DFT results

monoclinic La3 O10 Re2 [No. 12], temperature: 300 by Boltzmann equation in PET-OMat, on a structure that the potential relaxed and DFT didn't → MLIP-predicted mean relative line width of the phonon modes at 300 K from the Peierls-Boltzmann equation 3.76 %, coherence fraction κC/κL at 300 K (MLIP, BTE) 15.68 %, 4-phonon scattering normalised by total scattering for heat-transporting modes at 300 K (phonon Boltzmann equation, MLFF) 9.2 %, MFP below which phonons contribute 50% of κ_lat at 300 K (ML potential, BTE) 14.6 nm
hexagonal Al1 B1 Fe1 O12 P3 [No. 173], temperature: 300 by Boltzmann equation in PET-OMat, on a structure that the potential relaxed and DFT didn't → MLIP-predicted mean relative line width of the phonon modes at 300 K from the Peierls-Boltzmann equation 1.80 %, coherence fraction κC/κL at 300 K (MLIP, BTE) 11.66 %, 4-phonon scattering normalised by total scattering for heat-transporting modes at 300 K (phonon Boltzmann equation, MLFF) 14.4 %, MFP below which phonons contribute 50% of κ_lat at 300 K (ML potential, BTE) 36.8 nm